| crystal | space group | method | result |
|---|---|---|---|
| RhMnTeO6 | P-31c | r2SCAN+U | states at the Fermi level per eV per atom of its element (Mn 3d) 0.34; states at the Fermi level per eV per atom of its element (Rh 4d) 1.32; states at the Fermi level per eV per atom of its element (Te 5s) 0.009; states at the Fermi level per eV per atom of its element (Te 5p) 0.034; states at the Fermi level per eV per atom of its element (O 2p) 0.21 |
| Nb10Ge6P | P-31m | r2SCAN meta-GGA | states at the Fermi level per eV per atom of its element (Nb 4d) 0.74; states at the Fermi level per eV per atom of its element (Ge 4s) 0.011; states at the Fermi level per eV per atom of its element (Ge 4p) 0.10; states at the Fermi level per eV per atom of its element (P 3p) 0.067 |